CuAu-I Ga0.5Al0.5As, Al vacancy (V_Al) by hybrid DFT (HSE06) (remark: further charges may be stable) → transition level ε(-/2-) measured from the VBM 0.86 eV, transition level ε(-/2-) measured down from the CBM 0.98 eV, transition level ε(2-/3-) measured from the VBM 1.14 eV, transition level ε(2-/3-) measured down from the CBM 0.71 eV
ordered TiGe1.5Si0.5 [Pmma], V at infinite dilution by DFT (r2SCAN) (remark: it replaces Ti; with a chemical potential of -1.33 eV for the replaced atom) → ΔH_sol (elemental solute reference) -0.07 eV
Ga2TeSe4 [I4/m], for T = 600 K by r2SCAN+rVV10 → frequency at which the normalised accumulated lattice thermal conductivity reaches 50% 40 cm-1, frequency at which the normalised accumulated lattice thermal conductivity reaches 90% 103 cm-1
SnSb3(PO4)4 [Pm] by DFT (r2SCAN) (remark: has imaginary modes; without LO-TO splitting) → maximum zone-center phonon frequency (no LO-TO splitting) 1134 cm-1
LaIrSiN(001) [P4/nmm], N termination above La by DFT (r2SCAN) → directionally averaged tensile surface stress 2.1 N/m
Cu2B2Se3S [C2], holes by r2SCAN with spin–orbit coupling → highest power factor normalised by the relaxation time at 300 K with a Seebeck coefficient of magnitude no less than 100 microvolts per K 4.9 ×10¹⁰ W/(m K² s)
Mo4Ag [I4/m] by DFT (PBEsol) → C33 348.4 GPa, C44 83.95 GPa, Poisson's ratio νH in the Hill approximation 0.367, longitudinal sound speed in the polycrystalline material 5.590 km s⁻¹, transverse elastic wave velocity in the polycrystal 2.559 km s⁻¹, θD^el 343.4 K
Cd5SnS5Te [P3m1] by SevenNet-l3i5 (machine-learned potential) (remark: without LO-TO splitting) → maximum zone-center phonon frequency (no LO-TO splitting) 249 cm-1
InVBr2F [P4/mmm] by r2SCAN+U → max. atomic-sphere spin moment ms 2.20 μ_B
BiSb3Se6 [C2/c] by DFT (PBEsol) → mean bond length between the Se site and its 6 nearest neighbours 2.955 Å
YAu2O4 [C2/c] by DFT (r2SCAN) → bulk modulus K 159 GPa
SrCr3(BO3)4 [R32] by r2SCAN+U → Sr 4d contribution to N(EF) in states per eV per Sr atom 0.039, Cr 3d contribution to N(EF) in states per eV per Cr atom 0.96, B 2p contribution to N(EF) in states per eV per B atom 0.015, O 2p contribution to N(EF) in states per eV per O atom 0.22
Y2TiGaN [P4/mmm] by DFT (r2SCAN) → mean Bader atomic volume of yttrium 16.1 Å³, mean Bader atomic volume of titanium 15.7 Å³, mean Bader atomic volume of gallium 33.0 Å³, mean Bader atomic volume of nitrogen 14.3 Å³
RbNaS [P4/nmm], vanadium replacing Na, in the growth limit that most favours this defect by r2SCAN+rVV10 with HSE06 band edges (remark: further charges may be stable) → ΔHf (EF = E_VBM + Eg/2) 0.61 eV
Co2ZnSi [Fm-3m] by DFT (r2SCAN) → spectral reflectance R(λ) at 450 nm 43 %, spectral reflectance R(λ) at 550 nm 49 %, spectral reflectance R(λ) at 633 nm 51 %, spectral reflectance R(λ) at 650 nm 51 %
ordered In0.5Ga0.5Te [P3m1], nanosheet, number of layers: 2 by HSE06+D3 → energy of cleavage 0.18 J m-2